Task: estimate the r²SCAN+rVV10 result for RaRu₂Sb₂ [No. 139].
Answer: total magnetic moment per formula unit 0.00 Bohr magnetons

Q: What does r2SCAN give for Ag₂CuPdF₆ [No. 14]?
A: The net moment per formula unit is 0.00 μB.

Q: What does PBEsol give for Nb₂TiVO₈ [No. 8] (remark: another spin order may be lower)?
A: The total magnetic moment per formula unit is 2.12 Bohr magnetons.

Task: estimate the r2SCAN result for Ta2Fe3Ge [P63/mmc].
Answer: magnetic moment 0.00 μB per formula unit

Task: estimate the rev-vdW-DF2 result for CrGeTe₃ [No. 148].
Answer: magnetic moment per formula unit 3.0 μB

Task: estimate the r2SCAN result for Rb₃Au₇ [No. 65].
Answer: net moment 0.00 μB/formula unit

Task: estimate the PBEsol result for Nb2IrAl3 [P63/mmc].
Answer: magnetic moment 0.00 μB/formula unit

Task: estimate the r²SCAN+D4 result for ScSeCl [Pmmn].
Answer: total magnetic moment per formula unit 0.00 Bohr magnetons

Q: What does r2SCAN give for NaNi12Zn2In25 [P2]?
A: The magnetic moment is 0.00 μB per formula unit.

Q: What does HSE06 give for ScV₃O₆ [No. 146] (remark: other calculations of this phase find no net moment)?
A: The magnetic moment is 6.0 μB/formula unit.

Q: What does r2SCAN give for TlInCr₂O₈ [No. 12]?
A: The magnetic moment is 0.00 μB/formula unit.

Task: estimate the r²SCAN+rVV10 result for Ca7AgCu6O12Cl4 [Amm2].
Answer: total spin moment 0.05 μB/formula unit

Q: What does r2SCAN give for CaCe₄N₆ [No. 12]?
A: The total magnetic moment per formula unit is 0.00 Bohr magnetons.

Q: What does r2SCAN give for Zr₃ZnS [No. 63]?
A: The magnetic moment is 0.00 μB per formula unit.

Task: estimate the r²SCAN+rVV10 result for GdMg₇Hg₂₄SbTe₃₁ [No. 160] (remark: the magnetic order is undecided).
Answer: magnetic moment 7.00 μB per formula unit

Q: What does r²SCANh give for K₇NdIrTa₇O₂₄ [No. 1] (remark: 4f moments left out)?
A: The magnetic moment is 0.00 μB per formula unit.